PBE+U run on PbZnTe2 (space group P3m1) finished: unit cell volume = 445.8 Å³, number of atoms in the cell = 12
rigid-ion Morse (force field) run on Ba₃ZrTi₂O₉ (space group Pmm2) (remark: doubtful) finished: cell volume = 203.0 Å³, number of atoms in the cell = 15
CHGNet 0.3.0 (machine-learned potential) run on Pr2PdO4 (space group I4/mmm) finished: cell volume V = 208.2 Å³, number of atoms in the cell = 14, volume per atom = 14.87 Å³
r2SCAN meta-GGA run on Ta₂AgPdAl₂ (space group C2/m) finished: conventional cell volume (Z = 2) = 190.3 Å³
DFT (PBE) run on FeCo₂Ni₄ (space group R3̄m) finished: cell volume (hexagonal axes, 21 atoms) = 231.2 Å³, volume per atom = 11.01 Å³
r2SCAN meta-GGA run on Sr3Mn2O5 (space group Immm) finished: cell volume V (Z = 2) = 285.5 Å³, volume per atom = 14.28 Å³
DFT-LDA run on α-Ta₂C finished: conventional cell volume (Z = 1) = 40.35 Å³
r2SCAN meta-GGA run on PbPtBr6 (space group P42/m) finished: unit-cell volume = 506.6 Å³, number of formula units Z = 2, volume per atom = 31.66 Å³
r2SCAN meta-GGA run on LaScGe (space group P4/nmm) finished: volume of the conventional unit cell = 155.8 Å³, number of atoms in the cell = 6, volume per atom = 25.96 Å³
DFT (PBE) run on Ta₂N (space group P3̄1m) finished: volume of the unit cell = 121.4 Å³, number of atoms in the cell = 9, volume per atom = 13.49 Å³
r2SCAN+rVV10 run on MgHfN₂ (space group R3̄m) finished: unit cell volume (hexagonal axes) = 133.4 Å³, number of formula units Z = 3
DFT (PBEsol) run on wurtzite GaP finished: cell volume = 80.38 Å³, number of atoms in the cell = 4
HSE06 hybrid DFT run on Ag₁₆Ga₈B₈TeSe₃₁ (space group P1) finished: conventional cell volume = 1423 Å³, number of atoms in the cell = 64
SOGGA run on Sc₂In₂AlN₅ (space group R3̄m) finished: volume of the unit cell (hexagonal axes, 30 atoms) = 333.1 Å³
DFT (PBEsol) run on ordered FeGa₀.₅Al₀.₅ (space group Fm3̄m) finished: volume of the unit cell (16 atoms) = 184.8 Å³
r2SCAN meta-GGA run on Al3AsSb2 (space group P3m1) finished: unit cell volume = 163.6 Å³, number of formula units Z = 1